DFT results

Crystal  Symmetry  System  Method  Result
tetragonal CuAlTe2  I-42d  light: 520, lifetime: 1, gap: HSE06, bands: semilocal  a photovoltaic cell's simulation (drift-diffusion, with HSE06's gap and AMSET on r2SCAN's bands)  cell efficiency under the laser at 520 nm 57.9 %; open-circuit voltage under the laser at 520 nm 1.61 V; short-circuit current per watt under the laser at 520 nm 413 mA/W; fill factor under the laser at 520 nm 87 %
Cu2SiS3  Cmc21  -  a photovoltaic cell's simulation (drift-diffusion, with HSE06's gap and AMSET on r2SCAN's bands)  cell efficiency under the laser at 520 nm 0.00 %